Calculated properties

crystal, space group, system, method, remark, result
CaAl2Si2-type BaMg2As2, P-3m1, -, PBEsol, without LO-TO splitting, ω_max(Γ) 266 cm⁻¹
intermetallic YbCdPb, P-62m, -, r2SCAN, -, density 10.08 g/cm3; decomposition energy ΔEd (compound minus competing phases) -18 meV atom⁻¹; cohesive energy 2.44 eV/atom; DOS at EF 0.32 per eV per atom
CsCu2S2 (cesium copper sulfide), I4/mmm, -, PBEsol, -, "phonon-limited electrical resistivity at room temperature in the lowest-resistivity direction 32.82 μΩ cm; maximum-to-minimum directional resistivity ratio 5.30; resistivity due to phonon scattering at 77 K, calculated with Ziman's formula 6.75 μΩ cm; temperature coefficient of the phonon-limited resistivity at room temperature 0.37 % per K; Drude scattering time τ at room temperature 18.2 fs; PBEsol plasma energy 2.45 eV"
KPtTaTe3 (potassium platinum tantalum telluride), P2_1/m, -, r2SCAN, -, density 7.76 g/cm3; cohesive energy 4.20 eV/atom; DOS at EF 0.03 per eV per atom
wurtzite ZnS, P63mc, -0.75% biaxial strain in the (0001) plane, LDA, -, energy difference ΔE with respect to the unstrained lattice 1.121 meV atom⁻¹; ⟨σ∥⟩ (tension positive) -1.299 GPa
intermetallic PaPt2Sn2, P2_1/m, spin polarisation off, r2SCAN, -, average volume per atom 22.2 Å³/atom
Ac2MnMoO6 (actinium manganese molybdenum oxide), P2_1/c, -, r2SCAN, -, density 8.50 g/cm3; decomposition energy ΔEd (compound minus competing phases) 46 meV atom⁻¹; cohesive energy 6.19 eV/atom
ScAlN2, R-3m, +1.12% shear strain between [0001] and [11-20], PBEsol on HSE06 bands+SOC, -, directionally averaged electron mobility at room temperature 508.8 cm² V⁻¹ s⁻¹; directionally averaged hole mobility at room temperature 322.9 cm² V⁻¹ s⁻¹